Computed values

According to GW (G0W0@r2SCAN), tetragonal Sr₃Cu₂Fe₂O₅S₂ (I4/mmm, #139) has a renormalisation factor Z at the valence-band maximum of 0.72 and a Z(CBM) of 0.63. At the DFT (r2SCAN) level, tetragonal HfTiMn₂Ir₂Al₂ (P4̄m2, #115) shows a modulus of rigidity of 67.8 GPa, an E-modulus of 179 GPa, a Poisson's coefficient ν of 0.32, a ρ of 10.6 g/cm³, a bulk modulus (K) of 164 GPa and a universal elastic anisotropy (AU) of 2.7. At the r2SCAN+U level, orthorhombic Sr₂Pb₂YCu₃O₈ (Pmna, #53) shows a Pb 6s orbital occupancy per atom of 1.7, a normalized first moment of the occupied Pb 6s projected density of states about the VBM of -6.42 eV, a Pb 6p orbital occupancy per atom of 1.3, a normalized first moment of the occupied Pb 6p projected density of states about the VBM of -3.14 eV, an Y 4d orbital occupancy per atom of 1.2 and a normalized first moment of the occupied Y 4d projected density of states about the VBM of -3.56 eV. According to DFT (r2SCAN), BaAu2Ga3 (P6/mmm) has an absorptive part of the interband relative permittivity at 3 eV of 10 and an absorptive part of the interband relative permittivity at 5 eV of 4.8. At the DFT (r2SCAN) level, monoclinic CsC₂O₂ (C2/m, #12) shows a lowest zone-center optical phonon frequency (negative if imaginary) of 55.43 cm^-1, an average high-frequency dielectric constant of 2.650 and a zero-frequency electronic refractive index (directional average) of 1.628. At the r2SCAN+rVV10 level, the ZnTe (110) [F4̄3m]/TlBr (100) [Pm3̄m] interface shows a W_sep of 0.16 J/m2, a smallest cross-interface atomic separation of 3.41 Å and an interface dipole potential of 0.07 eV. According to r2SCAN+U+rVV10, monoclinic NiAl₂Cl₈ (nickel(II) tetrachloroaluminate) (C2/c, #15) has a modulus of rigidity of 7.7 GPa, an E-modulus of 19.2 GPa, a Poisson's coefficient ν of 0.25, a ρ of 2.45 g/cm³, a bulk modulus (K) of 11.4 GPa and a universal elastic anisotropy (AU) of 2.4. According to DFT (r2SCAN), tetragonal CeFe₄Al₈ (I4/mmm, #139) has an absorptive part of the interband relative permittivity at 3 eV of 16 and an absorptive part of the interband relative permittivity at 5 eV of 13. According to WC, the (001) surface of Rb5ClI4 (Immm) (12.7 Å film) has a computed Eg^dir of 3.418 eV. According to DFT (r2SCAN), trigonal Cr₂Se₃ (dichromium triselenide) (P3̄1c, #163) has a Cr 3d PDOS at EF (states/eV/Cr atom) of 0.025 and a Se 4p PDOS at EF (states/eV/Se atom) of 0.041. According to DFT (r2SCAN), cubic LiMg₃Pb₂ (Pn3̄m, #224) has a computed band gap Eg of 0.00 eV. According to DFT (r2SCAN), hexagonal ZrTiAsP (P6̄m2, #187) has a bare intraband plasma frequency ħω_p of 2.56 eV, an unscreened plasma energy (minimum over polarisation directions) of 1.92 eV, a lowest plasmon energy of 19.13 eV, an absorptance averaged over the solar spectrum in the opaque limit of 47 %, a luminous transmittance T_lum for a 10 nm thin film of 26 % and a hyperbolic spectral bandwidth Δ(ħω) of 0.00 eV. At the r2SCAN+U and HSE06 level, triclinic YBi₂MnO₆ (P1, #1) (remark: signs depend on the cell's orientation) shows a piezoelectric matrix element e31 (stress-charge form) of 0.28 C/m2, a piezoelectric matrix element e32 (stress-charge form) of 0.10 C/m2, a piezoelectric matrix element e33 (stress-charge form) of 0.98 C/m2, a piezoelectric matrix element e34 (stress-charge form) of 0.09 C/m2, a piezoelectric matrix element e35 (stress-charge form) of -0.44 C/m2 and a piezoelectric matrix element e36 (stress-charge form) of -0.21 C/m2. At the r2SCAN+rVV10 level, rhombohedral La₃Y₅Se₈ (R3̄m, #166) shows a distance between the nearest yttrium and selenium atoms of 2.86 Å and a distance between the nearest lanthanum and selenium atoms of 3.01 Å. At the r2SCAN with HSE06 band edges level, C on O's site in Sr3P6O6N8 (P-3) (in equilibrium with the phases into which the crystal would decompose) shows a formation energy (charge +2, Fermi level at VBM) of 2.22 eV, a formation energy (charge +1, Fermi level at VBM) of 3.10 eV, a formation energy (charge -1, Fermi level at VBM) of 7.42 eV and a formation energy (charge -2, Fermi level at VBM) of 11.01 eV. At the r2SCAN+rVV10 level, orthorhombic MnFePo₂ (Pccm, #49) shows a ρ of 7.72 g/cm³, an energy above the convex hull of competing phases of 116 meV atom⁻¹ and a cohesive energy (E_coh) of 3.38 eV atom⁻¹. At the hybrid DFT (HSE06) level, monoclinic Zn₂(PO₄)F (C2/c, #15) shows a computed direct gap Eg^dir of 5.75 eV and a computed band-gap energy (incl. SOC) of 5.49 eV. At the SOGGA level, orthorhombic PtNiGeSi (Pmm2, #25) (pressure: 5 GPa) (remark: without LO-TO splitting) shows a highest phonon wavenumber at q = 0 (without LO–TO splitting) of 408 cm^-1. At the DFT (r2SCAN) level, Co_W in non-crystalline WO₃ (averaged over sites) (remark: the same calculation in HSE06 failed its lab check; a learned potential made the glass) shows an E(0/-1) - E_VBM of 1.25 eV, an E(-1/-2) - E_VBM of 1.01 eV, an E(-2/-3) - E_VBM of 1.57 eV, an E(-3/-4) - E_VBM of 2.34 eV, an E(0/-2) - E_VBM of 1.13 eV and an E(-1/-3) - E_VBM of 1.29 eV. According to DD-RSH-CAM, S vacancy in NdPS (Pnma) (site 4c at 0.48 0.25 0.69) (remark: 4f levels left out) has an E(+2/+1) - E_VBM of 0.72 eV, an E_CBM - E(+2/+1) of 0.06 eV, an E(+1/0) - E_VBM of 0.76 eV and an E_CBM - E(+1/0) of 0.02 eV. According to r2SCAN+DMFT at 600 K with a fixed double counting, tetragonal NbCuGe (P4/nmm, #129) has a relative DMFT spectral weight of the magnetic ions at the poorer gap edge (taken as 0 for no gap or a gap set by a wide band) of 0.00 %. At the DFT (r2SCAN) level, tetragonal ZnAl₂SiAs₄ (I4̄2m, #121) shows a formation energy from the elements of -0.45 eV atom⁻¹. At the r2SCAN with HSE06 band edges level, Mg_Y in triclinic Y₃CuO₆ (P1̄, #2) (Wyckoff position 2i (0.39, 0.47, 0.73)) (remark: further charges may be stable) shows a zero-phonon line energy E_ZPL for capture of an electron by the defect with charge 0 of 1.18 eV, a reorganization energy for electron capture by the q = 0 defect of 0.99 eV, an average phonon energy for electron capture in charge state 0 of 45 meV, a lower bound on the HR factor for electron capture at charge 0 of 21.8 and a classical activation energy for non-radiative electron capture by a centre of charge 0 of 0.01 eV. According to DFT (r2SCAN), orthorhombic NbVIrPt (Pmmm, #47) has a ρλ figure of merit along the worst transport axis of 11.6 ×10⁻¹⁶ Ω m². According to DFT (r2SCAN), tetragonal Ca₂InGa (P4/mmm, #123) has a Ga 4p orbital occupancy per atom of 2.7 and an occupied Ga 4p band center relative to the Fermi level of -1.47 eV. At the r2SCAN+U level, orthorhombic Ba₄MnRuO₈ (Cmmm, #65) shows a maximum spin moment within an atomic sphere of 3.35 Bohr magnetons. According to DFT (r2SCAN), Sr2AgHfS5 (Cmc21) has an incompressibility of 51 GPa. According to DFT (r2SCAN), ZnCo2S4 (Fd-3m) has a lattice contribution to the thermal conductivity at 300 K, maximized over direction (Boltzmann equation, r2SCAN functional) of 27.50 W/(m·K). At the r2SCAN+U level, monoclinic LaMgFeSnO₆ (Pc, #7) shows a Fe spin moment magnitude (with SOC) of 3.98 Bohr magnetons. According to hybrid DFT (HSE06), an orthorhombic Cu₂MgSiSe₄(120) slab (Pmn2₁, #31) (CuSe termination above MgSe and Se, from the bulk band edges) has a surface electron affinity χ of 3.47 eV. According to SCAN+rVV10, monoclinic BaSrGe₄P₄ (P2/m, #10) has a volume of 22.6 Å³/atom. At the r2SCAN+U level, monoclinic LiAcNpO₅ (C2/c, #15) shows a distance between the nearest lithium and oxygen atoms of 1.97 Å, a distance between the nearest neptunium and oxygen atoms of 2.00 Å and a distance between the nearest actinium and oxygen atoms of 2.46 Å.